Calculated properties

Within r2SCAN, Ta$_{2}$Ni$_{3}$Rh$_{3}$ [Pmmm] is found to have a magnetic moment per formula unit of 0.00 μB.
Within r²SCAN+rVV10, K2Ga4O7 [C2/c] is found to have a magnetic moment per formula unit of 0.00 μB.
Within r²SCAN+rVV10, FeNi6Al [P4/mmm] is found to have a magnetic moment per formula unit of 6.30 μB.
monoclinic MoO$_{2}$ [P2$_{1}$/c] was studied in PBE+U, where its magnetic moment per formula unit equals 2.00 μB.
Within r²SCAN+rVV10, Ni$_{7}$PtSi$_{8}$ [P$\bar{1}$] is found to have a magnetic moment per formula unit of 0.00 μB.
SrPb$_{3}$S$_{4}$ [R$\bar{3}$m] was studied in HSE06+D3, where its magnetic moment per formula unit equals 0.00 μB.
Fe$_{2}$PdAlC [P4/mmm] was studied in HSE06 (remark: another spin order may be lower), where its magnetic moment per formula unit equals 5.05 μB.
MoO(AsO$_{4}$) [P4/n] was studied in r²SCAN+U, where its magnetic moment per formula unit equals 0.00 μB.
Within r2SCAN, CrMnIrSi [F$\bar{4}$3m] is found to have a magnetic moment per formula unit of 2.0 μB.
InSbSe$_{3}$ [Pnma] was studied in HSE06+D3, where its magnetic moment per formula unit equals 0.00 μB.
Within r2SCAN, inverse spinel CuFe$_{2}$O$_{4}$ [Imma] is found to have a magnetic moment per formula unit of 11.00 μB.
Ba$_{2}$RhPd [Pmma] was studied in r2SCAN (remark: the magnetic order is undecided), where its magnetic moment per formula unit equals 0.27 μB.
La$_{5}$ScSb$_{3}$ [I4/mmm] was studied in r2SCAN, where its magnetic moment per formula unit equals 2.16 μB.
FePt$_{9}$Ga$_{2}$ [P4/mmm] was studied in r2SCAN, where its magnetic moment per formula unit equals 0.00 μB.
C14 Laves phase TiFe2 [P63/mmc] was studied in WC (remark: doubtful), where its magnetic moment per formula unit equals 2.47 μB.
Within OFR2, FeGaO4 [I41md] is found to have a magnetic moment per formula unit of 0.00 μB.